Calculated properties

At the r²SCAN+rVV10 level, glassy Ga$_{0.41}$In$_{0.31}$Ge$_{0.15}$Sn$_{0.13}$O$_{1.64}$ (remark: a learned potential made the glass) shows an isochoric specific heat capacity from harmonic phonons at 100 K of 0.180 J/g·K, an isochoric specific heat capacity from harmonic phonons at 150 K of 0.267 J/g·K, an isochoric specific heat capacity from harmonic phonons at 200 K of 0.335 J/g·K, an isochoric specific heat capacity from harmonic phonons at 250 K of 0.386 J/g·K, an isochoric specific heat capacity from harmonic phonons at room temperature of 0.424 J/g·K and an isochoric specific heat capacity from harmonic phonons at 400 K of 0.473 J/g·K.